Calculated properties

Pb₄ScTa₃O₁₃ [#160] by r2SCAN meta-GGA -> principal component of the electric field gradient at the scandium site 1.83 ×10²¹ V/m², asymmetry parameter of the electric field gradient at Sc 0.00, modulus of the scandium nuclear quadrupole coupling e²Qq/h 9.73 MHz, highest ν_NQR(Sc) 2.09 MHz, principal component of the electric field gradient at the tantalum site -17.5 ×10²¹ V/m², asymmetry parameter of the electric field gradient at Ta 0.59
CaLaCu₂Si₂ [#164] by r2SCAN meta-GGA -> principal component of the electric field gradient at the silicon site -0.65 ×10²¹ V/m², asymmetry parameter of the electric field gradient at Si 0.00